Simulation summary

1. Na2In2SiS6 [Cc]: r2SCAN meta-GGA (remark: signs depend on the cell's orientation) piezoelectric strain coefficient d31 -5.0 pC/N, piezoelectric strain coefficient d32 8.8 pC/N, piezoelectric strain coefficient d33 -6.0 pC/N, piezoelectric strain coefficient d35 -10.1 pC/N
2. TiV7O12 [P1]: r2SCAN+U and HSE06 (remark: signs depend on the cell's orientation) piezoelectric strain coefficient d31 -1.0 pC/N, piezoelectric strain coefficient d32 -0.9 pC/N, piezoelectric strain coefficient d33 3.0 pC/N, piezoelectric strain coefficient d34 2.9 pC/N, piezoelectric strain coefficient d35 2.7 pC/N, piezoelectric strain coefficient d36 0.7 pC/N
3. MgCdTe2 [Pm]: r2SCAN+rVV10 and r2SCAN (remark: signs depend on the cell's orientation) piezoelectric strain coefficient d31 -0.9 pC/N, piezoelectric strain coefficient d32 -0.6 pC/N, piezoelectric strain coefficient d33 1.6 pC/N, piezoelectric strain coefficient d35 -1.9 pC/N
4. SrRhRuO6 [P312]: PBEsol+U (remark: signs depend on the cell's orientation) piezoelectric strain coefficient d14 0.0 pC/N, piezoelectric strain coefficient d22 3.9 pC/N
5. In3(PO4)2 [I-43d]: r2SCAN meta-GGA (remark: signs depend on the cell's orientation) piezoelectric strain coefficient d14 49.5 pC/N
6. HgCd7Te8 [F-43m]: r2SCAN+rVV10 and r2SCAN (remark: signs depend on the cell's orientation) piezoelectric strain coefficient d14 -4.7 pC/N
7. antarcticite (CaCl2·6H2O): r2SCAN+rVV10 and r2SCAN (remark: signs depend on the cell's orientation) piezoelectric strain coefficient d11 -1.2 pC/N, piezoelectric strain coefficient d14 -2.4 pC/N
8. K3VO(CO3)(O2)2 [Cm]: r2SCAN meta-GGA (remark: signs depend on the cell's orientation) piezoelectric strain coefficient d11 -2.7 pC/N, piezoelectric strain coefficient d12 -5.2 pC/N, piezoelectric strain coefficient d13 6.0 pC/N, piezoelectric strain coefficient d15 7.2 pC/N, piezoelectric strain coefficient d24 -3.3 pC/N, piezoelectric strain coefficient d26 -17.8 pC/N
9. Ge4Te3Se [R3m]: r2SCAN+rVV10 and r2SCAN (remark: signs depend on the cell's orientation) piezoelectric strain coefficient d15 134 pC/N, piezoelectric strain coefficient d22 52.8 pC/N, piezoelectric strain coefficient d31 -18.1 pC/N, piezoelectric strain coefficient d33 73.3 pC/N
10. chalcopyrite zinc tin nitride: r2SCAN meta-GGA (remark: signs depend on the cell's orientation) piezoelectric strain coefficient d14 4.5 pC/N, piezoelectric strain coefficient d36 5.2 pC/N
11. Mg3Fe2O7 [Cmc2_1]: r2SCAN+U and HSE06 (remark: signs depend on the cell's orientation) piezoelectric strain coefficient d15 7.9 pC/N, piezoelectric strain coefficient d24 14.8 pC/N, piezoelectric strain coefficient d31 -4.2 pC/N, piezoelectric strain coefficient d32 -0.1 pC/N, piezoelectric strain coefficient d33 6.8 pC/N
12. ZnGa2TeS3 [P1]: r2SCAN meta-GGA (remark: signs depend on the cell's orientation) piezoelectric strain coefficient d21 0.4 pC/N, piezoelectric strain coefficient d22 0.7 pC/N, piezoelectric strain coefficient d23 -0.5 pC/N, piezoelectric strain coefficient d24 -0.5 pC/N, piezoelectric strain coefficient d25 -1.4 pC/N, piezoelectric strain coefficient d26 0.7 pC/N
13. La3YSc4O12 [Pm]: r2SCAN meta-GGA (remark: signs depend on the cell's orientation) piezoelectric strain coefficient d31 0.5 pC/N, piezoelectric strain coefficient d32 0.0 pC/N, piezoelectric strain coefficient d33 -1.3 pC/N, piezoelectric strain coefficient d35 -0.7 pC/N
14. BaFe2F8 [C2]: r2SCAN+U and HSE06 (remark: signs depend on the cell's orientation) piezoelectric strain coefficient d34 -9.8 pC/N, piezoelectric strain coefficient d36 -6.1 pC/N
15. Ni2FeTaO6 [R3]: r2SCAN+U and HSE06 (remark: signs depend on the cell's orientation) piezoelectric strain coefficient d11 0.2 pC/N, piezoelectric strain coefficient d14 3.6 pC/N, piezoelectric strain coefficient d15 18.7 pC/N, piezoelectric strain coefficient d22 3.9 pC/N, piezoelectric strain coefficient d31 0.2 pC/N, piezoelectric strain coefficient d33 2.3 pC/N
16. Ag2In2GeS6 [Cc]: r2SCAN meta-GGA (remark: signs depend on the cell's orientation) piezoelectric strain coefficient d31 0.1 pC/N, piezoelectric strain coefficient d32 5.3 pC/N, piezoelectric strain coefficient d33 -8.5 pC/N, piezoelectric strain coefficient d35 -7.6 pC/N